Simulation summary

We ran r2SCAN meta-GGA on Cu2AuAlS4 in I-42m and found that its electron spin polarisation at εF is 8 %.
When HfCr2N in #129 is calculated with MACE-MPA-0 (machine-learned potential) (remark: without LO-TO splitting), the top zone-centre optical mode is 563 cm⁻¹.
We ran r2SCAN+rVV10 on the NiGe(111)/AgMg(110) interface and found that its separation work is 1.94 J/m², its min(W_sep, 2γ_metal) is 1.94 J/m², its contact angle is 38 degrees and its interfacial distance is 2.09 angstrom.
When SnBi2Te4 in #166 is calculated with rVV10, the lowest q = 0 optical phonon frequency ν_opt (minus sign if imaginary) is 28.78 cm⁻¹.